Calculations on Ta3ReRu (space group P4/mmm) with r2SCAN meta-GGA yield a magnetic moment of 0.26 μB/formula unit. With r2SCAN+rVV10, we obtain for orthorhombic InS (space group Pnnm) a magnetic moment of 0.00 μB/formula unit. Calculations on elpasolite Rb2NaNiF6 with r2SCAN meta-GGA yield a magnetic moment of 1.0 μB/formula unit. Calculations on Sr15HgW8O40 (space group P1) with r2SCAN meta-GGA yield a magnetic moment of 0.00 μB/formula unit. Calculations on NbMo2CrO6 (space group R3) with r2SCAN meta-GGA (remark: doubtful; another spin order may be lower) yield a magnetic moment of 1.0 μB/formula unit. Calculations on MgAs4 (space group P41212) with r2SCAN meta-GGA yield a magnetic moment of 0.00 μB/formula unit. Calculations on CrMoN2 (space group R-3m) with DFT (PBEsol) (remark: not the ground state) yield a magnetic moment of 2.80 μB/formula unit. Calculations on cubic perovskite RbMnF3 with r2SCAN meta-GGA yield a magnetic moment of 0.00 μB/formula unit. Calculations on TaI4Br (space group C2/m) with r2SCAN+D4 yield a magnetic moment of 0.00 μB/formula unit. With r2SCAN meta-GGA, we obtain for Ca2IrSi (space group P21/m) a magnetic moment of 0.00 μB/formula unit. With r2SCAN+U, we obtain for Li10Ni7Co3O20 (space group C2/m) a magnetic moment of 0.00 μB/formula unit. With r2SCAN meta-GGA, we obtain for pyrite-type SnN2 a magnetic moment of 0.00 μB/formula unit. Calculations on Gd4GaSbS9 (space group Aea2) with r2SCAN+rVV10 (remark: in its own antiferromagnetic order) yield a magnetic moment of 0.00 μB/formula unit. With r2SCAN meta-GGA, we obtain for Ag2ScRuO5 (space group P21/c) a magnetic moment of 0.00 μB/formula unit. With r2SCAN meta-GGA, we obtain for Zr2Ti2VN5 (space group Imm2) (remark: another spin order may be lower) a magnetic moment of 1.58 μB/formula unit. Calculations on double perovskite Ba2CuOsO6 with r2SCAN meta-GGA yield a magnetic moment of 1.51 μB/formula unit. Calculations on Cu8GeSi3O16 (space group C222) with r2SCAN+U yield a magnetic moment of 0.00 μB/formula unit. With HSEsol, we obtain for BaCd2P2 (space group I4/mmm) a magnetic moment of 0.00 μB/formula unit. With r2SCAN+U, we obtain for CuMnV4O12 (space group C2) a magnetic moment of 4.00 μB/formula unit. Calculations on Sr2CaRuO6 (space group I4/m) with DFT (PBEsol) (remark: other calculations of this phase find no net moment) yield a magnetic moment of 1.97 μB/formula unit. With r2SCAN+rVV10, we obtain for LaZrAs (space group I4/mmm) (remark: the magnetic order is undecided) a magnetic moment of 0.00 μB/formula unit. Calculations on Mg2CdBi2 (space group Pbcn) with r2SCAN meta-GGA yield a magnetic moment of 0.00 μB/formula unit. With r2SCAN+U+rVV10, we obtain for C6H18N2O10Te2V2 (space group P21/c) a magnetic moment of 0.00 μB/formula unit. Calculations on KRbReBr6 (space group F-43m) with r2SCAN+SOC (remark: not the ground state) yield a magnetic moment of 2.93 μB/formula unit.